[r2SCAN] monoclinic zirconium tantalum carbide (Zr2TaC2) [C2/m]: net magnetic moment = 0.00 μB per formula unit
[HSEsol] tetragonal copper cobalt germanium sulfide (Cu2CoGeS4) [I-42m]: net magnetic moment = 0.00 μB per formula unit
[r2SCAN] rhombohedral ScGeSe3 [R-3]: net magnetic moment = 0.00 μB per formula unit
[r2SCAN] hexagonal Nd-Cu-In compound NdCuIn [P-62m] (remark: 4f moments left out): net magnetic moment = 0.00 μB per formula unit
[r2SCAN+U] rhombohedral strontium iron zirconium oxide (Sr4Fe3ZrO12) [R-3]: net magnetic moment = 12.0 μB per formula unit
[r2SCAN] orthorhombic cesium cobalt oxide (CsCo3O6) [Cmcm]: net magnetic moment = 0.00 μB per formula unit
[BLYP] A15 Cr3Ir (remark: in its own antiferromagnetic order): net magnetic moment = 0.00 μB per formula unit
[r2SCAN] rhombohedral Hf-Mo-Ga compound HfMo8Ga [R-3m]: net magnetic moment = 0.00 μB per formula unit
[r2SCAN] monoclinic GeSiP2N6 [C2/c]: net magnetic moment = 0.00 μB per formula unit
[PBE] Y6CoNi [Pmc21]: net magnetic moment = 0.00 μB per formula unit
[r2SCAN] tetragonal Sr4ON2 [I4/mmm]: net magnetic moment = 1.5 μB per formula unit
[r2SCAN] triclinic tantalum manganese silicide (Ta48MnSi15) [P1]: net magnetic moment = 0.00 μB per formula unit
[r2SCAN] orthorhombic InSnO2(BO3) [Cmc2_1]: net magnetic moment = 0.00 μB per formula unit
[r2SCAN+D4] cubic GeCl2F2 [P-43m]: net magnetic moment = 0.00 μB per formula unit
[r2SCAN+D4] monoclinic copper(II) bromide (CuBr2) [P2_1/c]: net magnetic moment = 0.00 μB per formula unit
[r2SCAN] trigonal Hf9C6As4 [P-3m1]: net magnetic moment = 0.00 μB per formula unit
[HSE06] cubic barium iridium zinc oxide (Ba2IrZnO6) [Fm-3m] (remark: not the ground state): net magnetic moment = 3.0 μB per formula unit
[PBEsol] tetragonal Ni-Pt-Ga compound Ni6PtGa [P4/mmm]: net magnetic moment = 3.18 μB per formula unit
[r2SCAN] monoclinic silver ruthenium fluoride (AgRuF4) [P2_1/c] (remark: the magnetic order is undecided): net magnetic moment = 1.00 μB per formula unit
[r2SCAN] CaZr4(PO4)6 [R-3]: net magnetic moment = 0.00 μB per formula unit
[HSE06] monoclinic strontium calcium titanium oxide (Sr3CaTi4O12) [C2]: net magnetic moment = 0.00 μB per formula unit
[r2SCAN] BaCuB2O5 [C2] (remark: the magnetic order is undecided): net magnetic moment = 1.00 μB per formula unit
[r2SCAN] tetragonal zirconium osmium platinum antimonide (Zr2OsPtSb2) [P-4m2]: net magnetic moment = 0.00 μB per formula unit
[r2SCAN] orthorhombic calcium yttrium antimonide (Ca3Y2Sb4) [Pnma]: net magnetic moment = 0.00 μB per formula unit
[BEEF-vdW] cubic Sc-Hf-Co compound ScHf3Co2 [Fd-3m]: net magnetic moment = 0.00 μB per formula unit
[PBEsol] monoclinic hafnium germanide (Hf17Ge18) [P2_1]: net magnetic moment = 0.00 μB per formula unit
[PBEsol] trigonal Th3C2As [P-3m1]: net magnetic moment = 0.00 μB per formula unit
[r2SCAN+U] cubic barium iron titanium oxide (Ba2FeTiO6) [Fm-3m]: net magnetic moment = 4.0 μB per formula unit
[r2SCAN] EuB4O6F2 [P-3] (remark: the magnetic order is undecided): net magnetic moment = 7.00 μB per formula unit
[PBE] UTc2Al [Fm-3m]: net magnetic moment = 0.00 μB per formula unit
[r2SCAN+rVV10] monoclinic cesium neptunium plutonium chloride (CsNpPuCl6) [C2/c]: net magnetic moment = 0.00 μB per formula unit
[BEEF-vdW] Mn2Fe2Al7 [C2/m] (remark: another spin order may be lower): net magnetic moment = 6.22 μB per formula unit